Computed values

We ran r2SCAN+rVV10 on Br4Cl3Nb3Te (P3m1, no. 156) and found that its layer strain when freed is 0.2 %, its layer spacing in the crystal is 6.60 Å and its shortest contact between layers is 3.57 Å.
When F5Fr3Na2 (I4/mmm, no. 139) is calculated with DFT (r2SCAN), the volume is 22.3 Å³/atom.
When Mo4O15Pr2 (P-1, no. 2) is calculated with DFT (r2SCAN), the electron density of states mass is 14 m_e, the effective density of conduction states at 300 K is 1.3e+21 per cm³, the distance to the next conduction band is 0.23 eV, the hole mass is 15 m_e, the hole density of states mass is 11 m_e and the effective density of valence states at 300 K is 9.4e+20 per cm³.
When Li8Nb2O9 (P-1) is calculated with DFT (r2SCAN), the mean Bader basin volume (Li) is 3.0 Å³, the mean Bader basin volume (Nb) is 8.9 Å³ and the mean Bader basin volume (O) is 15.2 Å³.
We ran DFT (r2SCAN) on Ge2La3Si2 (Immm, no. 71) and found that its computed band gap is 0.00 eV.
When Ta2NbRh (P42/mmc) is calculated with DFT (r2SCAN), the unscreened plasma energy of free electrons is 3.80 eV, the lowest plasmon is 10.41 eV, the plasmonic quality −ε1/ε2 at 633 nm is 0.06, the sunlight absorbed by an opaque piece is 34 %, the daylight through a 10 nm film is 10 % and the width of hyperbolic range is 0.00 eV.
We ran r2SCAN + SOC on p-type carriers in Ba2CaO6Se (Fm-3m, no. 225) and found that its highest power factor over relaxation time (300 K) is 34 ×10¹⁰ W/(m K² s), its highest power factor over relaxation time (600 K) is 53 ×10¹⁰ W/(m K² s) and its highest power factor over relaxation time (900 K) is 59 ×10¹⁰ W/(m K² s).
We ran HSE06 + SOC on n-type conduction in BaCaMgO8Si2Sr (P3m1, no. 156) and found that its highest power factor over relaxation time (with a coefficient of at least 100 microvolt per K, 300 K) is 2.7 ×10¹⁰ W/(m K² s) and its highest power factor over relaxation time (with a coefficient of at least 100 microvolt per K, 600 K) is 9.3 ×10¹⁰ W/(m K² s).
When the point defect As_S in CoSSb (Pbca, no. 61) (under the most favorable growth conditions for the defect) is calculated with r2SCAN with HSE06 band edges, the formation energy with Fermi level at valence band top (charge 0) is 1.10 eV and the formation energy with Fermi level at valence band top (charge -1) is 1.11 eV.
We ran r2SCAN+rVV10 on C26H22N4O6 (P-1) and found that its bulk modulus is 17 GPa.
When C5H12N2S (C2/c, no. 15) is calculated with hybrid DFT (HSE06), the computed least direct gap is 4.36 eV and the computed band gap with spin-orbit coupling is 4.23 eV.
We ran r2SCAN and r2SCAN+rVV10 on C2H9N4NaO3S (P-1, no. 2) and found that its static dielectric constant is 4.2.
When a (100) slab of AlN5Sc2Y2 (C2/m, no. 12) (film 4.7 angstroms in thickness) is calculated with hybrid DFT (HSE06), the work function is 3.30 eV.
When Ca3CuNi8 (R-3m, no. 166) is calculated with DFT (r2SCAN), the magnetisation is 0.19 T and the spin polarisation at Fermi level is -46 %.
When C20H28CoNa2O26 (P-1, no. 2) is calculated with r2SCAN+U+rVV10, the magnetisation is 0.049 T.
We ran DFT (r2SCAN) on Al6Cu6La (Immm, no. 71) and found that its interband ε2 (0.5 eV) is 74, its interband ε2 (0.75 eV) is 35, its interband ε2 (1 eV) is 26, its interband ε2 (1.25 eV) is 27, its interband ε2 (1.5 eV) is 24 and its interband ε2 (2 eV) is 24.
When the point defect P_S in AsS2 (P2_1, no. 4) (Wyckoff site 2a, (x, y, z) = (0.4, 0.82, 0.25), atomic chemical potentials minimizing the defect formation energy) is calculated with r2SCAN+rVV10 with HSE06 band edges (remark: further charges may be stable), the formation energy with Fermi level in mid gap is 1.62 eV.
When Ag4La5Sc (P4/mmm, no. 123) is calculated with DFT (r2SCAN), the permittivity at 633 nm (ε1) is -3.3 and the permittivity at 633 nm (ε2) is 13.
We ran r2SCAN+U on LiCoPO4 (C2/c) and found that its gap slope with pressure is -12.0 meV/GPa, its computed gap slope with log volume is 1.51 eV, its computed least direct gap slope with log volume is 1.51 eV, its log moment slope with log volume is 0.01 and its hydrostatic bulk modulus is 126 GPa.
When As2MnPd3 (P-1, no. 2) is calculated with DFT (r2SCAN), the electrons per atom (filled shells, As 4p) is 3.6 and the band centre from the Fermi level (filled shells, As 4p) is -4.30 eV.
We ran DFT (r2SCAN) on Cu2SrZn (R3m, no. 160) and found that its quadrupole coupling size (Zn) is 24.3 MHz and its highest NQR line (Zn) is 7.30 MHz.
When the (100) surface of Zr3Ge (P42/n) (ending in Zr over Ge and Zr) is calculated with DFT (r2SCAN), the surface energy is 1.94 J/m2.
We ran DFT (r2SCAN) on cubanite (CuFe2S3) (Pnma, no. 62) (300 K) and found that its frequency below which heat is carried in 100 nm grains (50%) is 51 cm-1 and its frequency below which heat is carried in 100 nm grains (90%) is 126 cm-1.
We ran DFT (r2SCAN) on Hf2Sc7 (P-31m, no. 162) and found that its log moment slope with log volume is 0.15 and its hydrostatic bulk modulus is 61.0 GPa.
We ran hybrid DFT (HSE06) on a random alloy of V0.75Fe1.25O3 (R-3c) and found that its computed band gap is 2.02 eV.
We ran DFT (r2SCAN) on rock-salt VN (Fm-3m) and found that its absorption of a small sphere in water (400 to 700 nm) is 21 μm²/μm³ and its absorption of a small sphere in water (700 to 1350 nm) is 6.0 μm²/μm³.
When Li2Sn(OH)6·2H2O (P21/c) (at 300 K) is calculated with r2SCAN+rVV10, the median lifetime (heat carriers along the worst direction) is 8.0 ps.
When TaV2Ga2 (C2/m) is calculated with DFT (r2SCAN), the states at Fermi level with spin-orbit coupling is 0.50 per eV per atom.
When the neutral point defect Va_O (site 4 of 4) in LaNaNiO6W (P2_1/m, no. 11) (40-atom simulation cell) is calculated with hybrid DFT (HSE06), the computed gap between filled and empty levels is 0.817 eV, the net spin moment of the cell is 6 μB and the largest spin moment on one atom is 1.740 μB.
When Ag2BaS4V (I222, no. 23) is calculated with BLYP, the magnetic moment is 0.13 μB/atom.
We ran DFT (r2SCAN) on a (11-20) slab of Cu3O6Ru (R-3, no. 148) and found that its surface energy is 0.85 J/m2.
We ran DFT (LDA) on Bi2Sc3Se (Immm, no. 71) and found that its volume is 23.2 Å³/atom.